tetragonal HoRhIn₅ in P4/mmm, no. 123 by r²SCAN → single-crystal elastic constant C11 141 GPa, single-crystal elastic constant C12 41.9 GPa, single-crystal elastic constant C13 56.4 GPa, single-crystal elastic constant C33 135 GPa, single-crystal elastic constant C44 37.3 GPa, single-crystal elastic constant C66 33.4 GPa
monoclinic La₃Ru₂Ga₄ in C2/m, no. 12 by r²SCAN → single-crystal elastic constant C11 105 GPa, single-crystal elastic constant C12 61.5 GPa, single-crystal elastic constant C13 58.2 GPa, single-crystal elastic constant C22 132 GPa, single-crystal elastic constant C23 60.8 GPa, single-crystal elastic constant C33 116 GPa